DFT results

Q: What does r²SCAN give for Zn3In2N4 (zinc indium nitride) (I-4, no. 82)?
A: The calculated least direct gap is 0.47 eV.